Simulation summary

We ran PBEsol, quasi-harmonic to first order, at constant pressure, with the electrons' part, if any on calcium ferrite-type MgAl2O4 in Pnma and found that its Cp at room temperature (PBEsol) is 123.2 J/(mol K). Experimentally, MgAl2O4 (spinel, Fd-3m) has a heat capacity of 113 J/(mol K). We ran PBEsol+DMFT on rhombohedral HfV₂C₂ in R3̄m and found that its electronic specific-heat coefficient γ is 6.240 mJ/(mol K²). We ran r2SCAN+rVV10 on rhombohedral ZrP₂Se₆ in R3 and found that its vibrational entropy S_vib at T = 50 K is 49.5 J/(mol K), its vibrational entropy S_vib at T = 100 K is 123.3 J/(mol K), its vibrational entropy S_vib at T = 200 K is 235.8 J/(mol K), its vibrational entropy S_vib at T = 298 K is 313.2 J/(mol K), its vibrational entropy S_vib at T = 600 K is 461.7 J/(mol K) and its vibrational entropy S_vib at T = 1000 K is 574.2 J/(mol K). We ran r2SCAN+rVV10 on triclinic BaTa₄S₈ in P1̄ and found that its E_hull is 45 meV atom⁻¹, its cohesion energy is 6.08 eV/atom, its D(EF) is 0.37 per eV per atom, its bare Sommerfeld coefficient is 11.4 mJ/(mol K²), its theoretical density is 6.90 g/cm³ and its ΔHf (incl. SOC) is -1.443 eV/atom. We ran r2SCAN on TiNbRu2 in P4/mmm and found that its E_hull is 29 meV atom⁻¹, its cohesion energy is 6.47 eV/atom, its D(EF) is 0.71 per eV per atom, its bare Sommerfeld coefficient is 6.72 mJ/(mol K²) and its theoretical density is 9.46 g/cm³. We ran PBEsol+DMFT on trigonal Ni₂Ga₂Ge in P3̄m1 and found that its electronic specific-heat coefficient γ is 3.110 mJ/(mol K²). When rhombohedral ScSbSe₃ in R3m is calculated with r2SCAN+rVV10, the vibrational entropy S_vib at T = 50 K is 25.5 J/(mol K), the vibrational entropy S_vib at T = 100 K is 73.0 J/(mol K), the vibrational entropy S_vib at T = 200 K is 144.5 J/(mol K), the vibrational entropy S_vib at T = 298 K is 191.0 J/(mol K), the vibrational entropy S_vib at T = 600 K is 276.5 J/(mol K) and the vibrational entropy S_vib at T = 1000 K is 339.5 J/(mol K). We ran r2SCAN on orthorhombic Y₆Cu₂Al in Immm and found that its E_hull is 4 meV atom⁻¹, its cohesion energy is 4.23 eV/atom, its D(EF) is 0.76 per eV per atom, its bare Sommerfeld coefficient is 16.11 mJ/(mol K²) and its theoretical density is 4.86 g/cm³. When orthorhombic V₆CrOs₅ in Immm is calculated with PBEsol+DMFT, the electronic specific-heat coefficient γ is 37.49 mJ/(mol K²). We ran PBEsol on rhombohedral CdGaSbSe in R3m and found that its lowest zone-center optical phonon frequency (negative if imaginary) is 37.61 cm-1, its orientation-averaged linear thermal expansion coefficient αL(300 K) is 6.585 ×10⁻⁶ K⁻¹, its linear thermal expansion coefficient perpendicular to the c axis at room temperature is 6.390 ×10⁻⁶ K⁻¹, its linear thermal expansivity along c at room temperature is 6.975 ×10⁻⁶ K⁻¹, its Grüneisen parameter at room temperature is 0.727 and its heat capacity at room temperature under constant pressure is 96.12 J/(mol K). We ran r2SCAN on Ta5Pd in Cmmm and found that its E_hull is 61 meV atom⁻¹, its cohesion energy is 7.39 eV/atom, its D(EF) is 0.86 per eV per atom, its bare Sommerfeld coefficient is 12.12 mJ/(mol K²), its theoretical density is 16.09 g/cm³ and its ΔHf (incl. SOC) is -0.078 eV/atom. When monoclinic Ba₃Mg₂Zn₄ in C2/m is calculated with r2SCAN, the E_hull is 28 meV atom⁻¹, the cohesion energy is 1.87 eV/atom, the D(EF) is 0.61 per eV per atom, the bare Sommerfeld coefficient is 12.96 mJ/(mol K²) and the theoretical density is 4.31 g/cm³. We ran r2SCAN on tetragonal Mn₂AlSi in I4/mmm and found that its vibrational entropy S_vib at T = 50 K is 3.2 J/(mol K), its vibrational entropy S_vib at T = 100 K is 20.0 J/(mol K), its vibrational entropy S_vib at T = 200 K is 62.0 J/(mol K), its vibrational entropy S_vib at T = 298 K is 94.8 J/(mol K), its vibrational entropy S_vib at T = 600 K is 160.0 J/(mol K) and its vibrational entropy S_vib at T = 1000 K is 210.0 J/(mol K). When Zr2VFe5B2 in P4/mbm is calculated with r2SCAN, the E_hull is 209 meV atom⁻¹, the cohesion energy is 5.41 eV/atom, the D(EF) is 0.75 per eV per atom, the bare Sommerfeld coefficient is 17.7 mJ/(mol K²) and the theoretical density is 7.50 g/cm³. We ran r2SCAN on trigonal CaAl₂Ge₂ in P3̄m1 and found that its E_hull is 0.0 meV atom⁻¹, its cohesion energy is 3.89 eV/atom, its D(EF) is 0.05 per eV per atom, its bare Sommerfeld coefficient is 0.65 mJ/(mol K²) and its theoretical density is 3.69 g/cm³. When La12SnSi6 in Im-3 is calculated with r2SCAN, the E_hull is 53 meV atom⁻¹, the cohesion energy is 4.77 eV/atom, the D(EF) is 0.59 per eV per atom, the bare Sommerfeld coefficient is 26.6 mJ/(mol K²), the theoretical density is 5.56 g/cm³ and the ΔHf (incl. SOC) is -0.642 eV/atom.